DFT results

## monoclinic Li2FeSnO4 in C2/c, #15
r²SCAN+U results
Néel temperature T_N: 6.8 K
magnetic transition temperature from mean-field theory (MFT): 10 K
Curie–Weiss θ: -15 K
spin-wave bandwidth: 1.9 meV
maximum magnon velocity: 0.97 km s⁻¹
lowest magnon velocity: 0.24 km s⁻¹

## TlMnScS3 in Cmcm
r2SCAN results
Néel temperature T_N: 169 K
magnetic transition temperature from mean-field theory (MFT): 392 K
Curie–Weiss θ: -503 K
spin-wave bandwidth: 48 meV
maximum magnon velocity: 28 km s⁻¹
lowest magnon velocity: 0.70 km s⁻¹

## tetragonal VPd6Zn in P4/mmm, #123
r2SCAN results
Néel temperature T_N: 229 K
magnetic transition temperature from mean-field theory (MFT): 341 K
Curie–Weiss θ: -223 K
spin-wave bandwidth: 177 meV
maximum magnon velocity: 62 km s⁻¹

## monoclinic CaCo4O8 in C2/m, #12
r²SCAN+U results
Néel temperature T_N: 27 K
magnetic transition temperature from mean-field theory (MFT): 137 K
Curie–Weiss θ: -72 K
spin-wave bandwidth: 64 meV
maximum magnon velocity: 12 km s⁻¹
lowest magnon velocity: 6.1 km s⁻¹

## monoclinic La8FeIn2 in C2/m, #12
r2SCAN results
remark: With all its spins parallel, the crystal lies 6.3 meV per spin above this order in r2SCAN, which is far less than in the model. So its spins don't follow the model, and none of these values can be relied on
Néel temperature T_N: 47 K
magnetic transition temperature from mean-field theory (MFT): 113 K
Curie–Weiss θ: -41 K
spin-wave bandwidth: 78 meV
maximum magnon velocity: 37 km s⁻¹
lowest magnon velocity: 22 km s⁻¹